1. TaMo (space group Fd-3m, no. 227): PBEsol+DMFT coefficient of the T-linear term in the electronic heat capacity 3.700 mJ/(mol K²)
2. Rh4Ni3 (space group Cm, no. 8): PBEsol+DMFT coefficient of the T-linear term in the electronic heat capacity 54.082 mJ/(mol K²)
3. Ti3IrRhIn3 (space group P-6, no. 174): PBEsol+DMFT coefficient of the T-linear term in the electronic heat capacity 9.712 mJ/(mol K²)
4. TaCo2Al5 (space group I4/mmm, no. 139): PBEsol+DMFT coefficient of the T-linear term in the electronic heat capacity 3.240 mJ/(mol K²)